{"formula": "Gd2CuO4", "sg": "I4/mmm", "case": "-2.4% uniaxial strain along [100]", "experiment": "unstrained Gd2CuO4 (tetragonal, I4/mmm): a = 3.89, c = 11.85 Å", "xc": "GGA-PBEsol", "unit-cell parameter c [Å]": 11.82, "mass density [g/cm^3]": 8.435, "average nearest-neighbor distance [Å]": 2.101, "smallest first-neighbour distance of copper [Å]": 1.883, "distance from Cu to its farthest first-shell neighbor [Å]": 1.955, "average lateral strain [%]": 0.830}